First-principles data

HSE12 run on Nb2Ni3 intermetallic (#12) finished: volume = 13.3 Å³/atom
GGA-PBEsol run on SrMg5Zn2 (Immm), neutral Mg vacancy (9-fold site), 24-atom cell finished: density of states within about 0.4 eV of the Fermi level = 0.489 states/eV per atom
r²SCAN run on La3Ni2Zn4 intermetallic (#12) finished: width of hyperbolic range = 0.00 eV, mean interband ε2 from 800 to 2500 nm = 46
r2SCAN+U run on TiV2MoO6 (R3) finished: mean on site force constant (Ti) = 279 N/m, mean on site force constant (V) = 252 N/m, mean on site force constant (Mo) = 344 N/m, mean on site force constant (O) = 197 N/m
r2SCAN+rVV10 run on lithium bismuth telluride (Li3BiTe) (#139) finished: volume = 23.7 Å³/atom
r²SCAN run on Ti5CuSn3 intermetallic (#193) finished: magnetic moment = 0.26 μB/atom
r²SCAN run on Fe2Pd3 intermetallic (#63) (remark: metallic, and in good metals electrons carry most of the heat) finished: bulk over shear modulus = 3.98, longitudinal sound speed = 4.76 km/s, transverse sound speed = 2.07 km/s, mean sound speed = 2.33 km/s, Debye temperature = 287 K, minimum lattice thermal conductivity = 0.85 W/(m K)
r²SCAN run on BaCuZnGa (R3m) finished: plasma frequency = 4.47 eV, rms Fermi velocity = 5.78 ×10⁵ m/s, resistivity times mean free path = 16.8 ×10⁻¹⁶ Ω m², lowest plasma frequency = 3.01 eV, highest plasma frequency = 5.04 eV, resistivity times mean free path along best axis = 14.5 ×10⁻¹⁶ Ω m²
HSE run on Zr4PdZn intermetallic (#123) finished: formation energy = -0.40 eV/atom
r²SCAN run on Zr3NbC2N2 (#166) finished: phonon energy below which half of the resistivity at 77 K lies = 20 meV
r2SCAN + SOC run on Cu2CdSnTeSe3 (#8) (remark: The undoped crystal's own electrons and holes change the coefficient by 10 μV/K or more up to 10¹⁹ per cm³ at 300 K, up to 10²⁰ at 600 K and up to 10²⁰ at 900 K, and the second set's often at heavier doping and lower temperature too. Those values, of which some even have their sign reversed, hang on the gap, and on giving electrons and holes the same relaxation time. r2SCAN usually makes a gap too narrow. HSE06 gives these bands a gap of 0.53 eV) finished: undoped Seebeck coefficient (third, 300 K) = -102 μV/K, undoped Seebeck coefficient (third, 600 K) = -108 μV/K, undoped Seebeck coefficient (third, 900 K) = -95 μV/K
r²SCAN run on Ag2SeO3 (P21/c) finished: gap slope with pressure = 2.3 meV/GPa, calculated gap slope with log volume = -0.10 eV, calculated least direct gap slope with log volume = -0.41 eV, hydrostatic bulk modulus = 44.7 GPa
r2SCAN+U run on rubidium chromium oxide (RbCr5O8) (#12) finished: nearest neighbours (Cr–O) = 1.93 Å, nearest neighbours (Rb–O) = 2.90 Å
r2SCAN+rVV10 run on In5Bi3 intermetallic (#65) finished: states at the Fermi level = 0.54 per eV per atom
GGA-PBEsol run on AgIn2PSe2 (#119), (001)-plane biaxial strain: -0.5% finished: energy relative to the unstrained cell = 0.238 meV/atom, mean in-plane stress, positive in tension = -0.287 GPa
r²SCAN run on Sr2GdOsO6 (P21/c) finished: quadrupole coupling size (Gd) = 76.4 MHz, highest NQR line (Gd) = 38.3 MHz
r²SCAN run on Ca3In2 intermetallic (#15) finished: states at the Fermi level = 0.58 per eV per atom
r²SCAN run on MgMnCu4 intermetallic (#216) finished: interband ε2 (0.5 eV) = 129, interband ε2 (0.75 eV) = 64, interband ε2 (1 eV) = 42, interband ε2 (1.25 eV) = 20, interband ε2 (1.5 eV) = 13, interband ε2 (2 eV) = 11
r²SCAN run on ScCo8 intermetallic (#139) finished: magnetisation = 1.44 T, spin polarisation at Fermi level = -53 %
HSE run on Ti4NO (#10), at the lattice parameters of Ti4CO (remark: without LO-TO splitting) finished: highest zone-center phonon = 563 cm-1
r²SCAN run on PdSi3P2 (#1) finished: elastic constant (C24) = -23.9 GPa, elastic constant (C25) = -23.8 GPa, elastic constant (C26) = 9.0 GPa, elastic constant (C34) = 14.6 GPa, elastic constant (C35) = 17.3 GPa, elastic constant (C36) = -6.7 GPa
SevenNet-0 (machine-learned potential) run on nickel silver sulfide (Ni2AgS4) (#227) finished: lowest optical phonon at the zone centre (negative if imaginary) = 62.55 cm⁻¹
r²SCAN run on Zr5Zn4 intermetallic (#139) finished: spin polarisation of the current, negative for the minority spin = 0.00 %, lowest plasma frequency of any direction = 1.47 eV, highest plasma frequency of any direction = 2.76 eV, resistivity times mean free path = 29.4 10⁻¹⁶ Ω m², resistivity times mean free path, along the best axis = 23.4 10⁻¹⁶ Ω m², resistivity times mean free path, along the worst axis = 60.2 10⁻¹⁶ Ω m²
DFT-LDA run on hafnium zirconium oxide (Hf3ZrO) (#221) finished: formation energy = -1.27 eV/atom